r2SCAN gives Th2Pd (space group I4/mcm, #140) (remark: metallic, and in good metals electrons carry most of the heat) an electronic thermal conductivity by Wiedemann Franz at 300 K of 14 W/(m K), a bulk over shear modulus of 4.22, a longitudinal sound speed of 3.09 km/s, a transverse sound speed of 1.31 km/s, a mean sound speed of 1.48 km/s, a Debye temperature of 148 K and a minimum lattice thermal conductivity of 0.36 W/(m K).